Simulation summary

r2SCAN meta-GGA run on Ba₃YHf₂O₉ (P3̄m1) finished: calculated band gap with spin-orbit coupling = 0.00 eV
r2SCAN meta-GGA run on Ca₂YTaO₆ (P2₁/c) finished: shear modulus = 83.3 GPa, Young's modulus = 212 GPa, Poisson ratio = 0.27, density = 5.67 g/cm³, hydrostatic bulk modulus = 153 GPa, universal anisotropy index = 0.16